DFT results

| Crystal | Space group | Theory | Remark | Result |
|---|---|---|---|---|
| cubic PdPt3Sn8 | #221 | r2SCAN | - | unit cell volume 274.0 Å³; number of atoms in the cell 12 |
| hexagonal Al2Ga6Y | #191 | SevenNet-0 (machine-learned potential) | - | unit cell volume (9 atoms) 166.9 Å³; volume per atom 18.55 Å³ |
| monoclinic Cu2GeSeTe3Zn | #8 | HSE06+D3 | - | cell volume (Z = 2) 396.0 Å³ |
| cubic CoFePbTa | #216 | LDA | - | unit cell volume 227.9 Å³; number of atoms in the cell 16 |
| 2H-GeSi | - | GFN1-xTB (tight binding) | - | unit-cell volume 92.63 Å³; number of atoms in the cell 4 |
| orthorhombic samarium scandium oxide (SmScO3) | #62 | r2SCAN | - | cell volume (Z = 4) 253.8 Å³; volume per atom 12.69 Å³ |
| hexagonal CGeSi2 | #187 | GFN1-xTB (tight binding) | - | unit cell volume 99.62 Å³; number of formula units Z 1; volume per atom 24.91 Å³ |
| epsilon-plutonium | - | OFR2 | not the ground state | conventional cell volume 50.36 Å³; number of atoms in the cell 2; volume per atom 25.18 Å³ |
| Gd15Cu16ScO48 | R3 | HSE06 | - | volume of the conventional unit cell (hexagonal axes) 2599 Å³; number of atoms in the cell 240; volume per atom 10.83 Å³ |
| cubic BiLu3S6 | #206 | r2SCAN | - | unit cell volume 1993 Å³; number of formula units Z 8 |
| Zr2TaRh | P4/mmm | rev-vdW-DF2 | - | unit cell volume (Z = 1) 74.97 Å³ |
| cubic CFe3Mo3 | #227 | r2SCAN | - | cell volume V 1400 Å³; number of formula units Z 16 |
| orthorhombic MoPt2 | #71 | MEAM (force field) | - | volume of the unit cell 89.28 Å³; number of formula units Z 2 |
| cubic Co4Fe3Nb | #229 | PBE | - | unit-cell volume (16 atoms) 195.8 Å³ |
| orthorhombic Ge3HfPd3Sc2 | #38 | r2SCAN+D3(BJ) | - | unit cell volume 301.4 Å³; number of atoms in the cell 18 |
| tetragonal Ca2O4Ta | #139 | PBEsol | - | unit cell volume (Z = 2) 186.5 Å³ |
| Zr4CoPd4Sn4 | P-43m | r2SCAN+rVV10 | - | unit-cell volume 259.1 Å³; number of formula units Z 1; volume per atom 19.93 Å³ |
| MgZnSi2O6 | C2/c | r2SCAN | - | cell volume V 434.8 Å³; number of formula units Z 4 |
| PtPb3Se2Te2 | Pm | PBEsol | - | conventional cell volume 233.8 Å³; number of atoms in the cell 8; volume per atom 29.23 Å³ |
| trigonal AsIn3PSb | #156 | PBE | - | volume of the conventional unit cell 184.5 Å³; number of formula units Z 1; volume per atom 30.75 Å³ |
| monoclinic Br2ISc | #12 | r2SCAN+rVV10 | - | unit-cell volume (Z = 4) 528.3 Å³ |
| cubic As3Ga4P | #215 | HSE06 | - | unit cell volume (8 atoms) 177.8 Å³ |
| trigonal Al4In4S3Se3Te2 | #156 | PBE+D3(BJ)+SOC | - | unit cell volume (16 atoms) 429.3 Å³ |
| tetragonal OSbTaY | #129 | r2SCAN | - | unit cell volume 157.7 Å³; number of formula units Z 2 |
| MgLa2SiO6 | R-3 | HSE06 | - | conventional cell volume (hexagonal axes, Z = 3) 329.4 Å³; volume per atom 10.98 Å³ |
| orthorhombic InN5Sc2Y2 | #71 | PBEsol | - | unit cell volume 255.4 Å³; number of formula units Z 2 |
| Pt2ZrS4Te2 | P3m1 | r2SCAN+rVV10 | - | volume of the unit cell 198.5 Å³; number of formula units Z 1; volume per atom 22.06 Å³ |
| tetragonal Al4GaP5 | #119 | PET-MAD-S 1.6 (machine-learned potential) | - | cell volume 409.4 Å³; number of atoms in the cell 20 |
| Na2N3Br | P4/mbm | PET-OMat-S (machine-learned potential) | - | unit cell volume (Z = 2) 214.9 Å³ |
| tetragonal Cu2HfTi3 | #99 | r2SCAN | - | unit cell volume 96.12 Å³; number of formula units Z 1 |
| Y4SiPTeSe | P2/m | TM | - | conventional cell volume (8 atoms) 198.6 Å³ |
| trigonal Al2C2FeV3 | #156 | PET-OMat-S (machine-learned potential) | - | volume of the conventional unit cell 93.38 Å³; number of atoms in the cell 8 |